Simulation summary

At the a test of r2SCAN+U's magnetic order (no splitting calculated) level, Co1 Li1 Ni5 O8 (Immm, no. 71) (remark: not an altermagnet) shows a mean altermagnetic spin-splitting energy calculated with the HSE06 hybrid functional of 0.000 eV. At the a study of an altermagnet's splitting in HSE06 (with r2SCAN+U+rVV10's k-mesh correction) level, AgFeBr4 (P-42c) (remark: from a coarse k-mesh) shows a mean altermagnetic spin-splitting energy calculated with the HSE06 hybrid functional of 0.054 eV. According to hybrid DFT (HSE06), Fe1 Ni6 O7 (C2, no. 5) has a mean altermagnetic spin-splitting energy calculated with the HSE06 hybrid functional of 0.518 eV. At the a test of r2SCAN+U's magnetic order (no splitting calculated) level, titanium borate (C2/c, no. 15) (remark: not an altermagnet) shows a mean altermagnetic spin-splitting energy calculated with the HSE06 hybrid functional of 0.000 eV.